DFT results

Q: What does Boltzmann equation in r2SCAN+U give for LiCo₄AlO₈ (F4̄3m, no. 216) (temperature: 300, grain: 20)?
A: The directionally averaged κ_L at 300 K (BTE, r2SCAN+U) is 77.52 W/m·K, the lowest directional κ_L at 300 K (r2SCAN+U, phonon BTE) is 77.52 W/m·K, the κ_L,max/κ_L,min at 300 K from the r²SCAN+U phonon BTE is 1.00, the r2SCAN+U BTE mode-averaged phonon linewidth normalized by frequency at 300 K is 0.20 %, the relative contribution of phonon coherences to the lattice thermal conductivity at 300 K (BTE, r2SCAN+U) is 1.00 % and the orientationally averaged lattice contribution to the thermal conductivity for a crystallite size of 20 nm at 300 K (DFT+U, r2SCAN functional) is 10.2 W/m·K.